We ran r2SCAN+U on Mg2MnNb2O8 (space group C2/c) and found that its total magnetic moment per atom is 0.0 Bohr magnetons per atom.
When Ba2ZnSc(BO3)3 (space group P-1) (at 600 K) is calculated with r2SCAN meta-GGA, the κL along a is 1.2 W/mK, the κL,b is 1.4 W/mK and the lattice thermal conductivity along [001] is 1.5 W/mK.
When bismuth disulfide (space group C2/m, No. 12) (external pressure of 4 GPa) is calculated with HSE06 hybrid DFT, the calculated minimum direct band gap is 1.901 eV.
We ran r2SCAN+rVV10 on Tl₃Sc₂UTe₆ (space group C2/m, No. 12) and found that its electron effective mass along a is 0.62 m_0, its electron effective mass along b is 0.79 m_0 and its electron effective mass perpendicular to the ab plane is 12 m_0.
When Hf₃ZrO₈ (space group P1̄, No. 2) is calculated with r2SCAN meta-GGA, the optical dielectric constant is 4.62, the ionic dielectric constant ε_ion is 13.6, the refraction index is 2.15, the n_max − n_min is 0.086, the reflectance R (hν < Eg) is 0.133 and the electronic contribution to the polarizability is 18.2 Å³ per formula unit.
When C₆H₅O₇PSSn₂ (space group P1̄, No. 2) is calculated with r2SCAN+rVV10, the second-order elastic constant C45 is 8.0 GPa, the second-order elastic constant C46 is -1.2 GPa and the second-order elastic constant C56 is -0.5 GPa.
When (ClO₂)GeF₅ (space group C222₁, No. 20) is calculated with r2SCAN+rVV10, the effective hole mass along the crystallographic c axis is 19 m_0.
We ran r2SCAN meta-GGA on K3AsO3S (space group R3c) and found that its conduction-band effective mass is 0.49 m_0.
When PbFeO(BO3) (space group Pnma) is calculated with rVV10, the elastic stiffness coefficient c33 is 145 GPa, the elastic stiffness coefficient c44 is 61.8 GPa and the elastic stiffness coefficient c66 is 29.6 GPa.
We ran HSE06+SOC on mobile holes (h⁺) in ordered SiSe₁.₅S₀.₅ (space group Cm, No. 8) and found that its S (600 K, doping 1e+18 cm⁻³) is 701 μV/K, its S (600 K, doping 1e+19 cm⁻³) is 502 μV/K, its S (600 K, doping 1e+20 cm⁻³) is 306 μV/K and its S (600 K, doping 1e+21 cm⁻³) is 121 μV/K.
When RbK3H4 (space group I4/mmm) is calculated with HSE06 hybrid DFT, the calculated smallest direct gap is 4.14 eV and the calculated band gap in the presence of spin-orbit coupling is 4.14 eV.
We ran LDA (VWN) on Sr4CuAuSb2 (space group P4/mmm) (remark: doubtful: the gap is so narrow that the bands may be inverted) and found that its conduction-band effective mass is 0.15 m_0.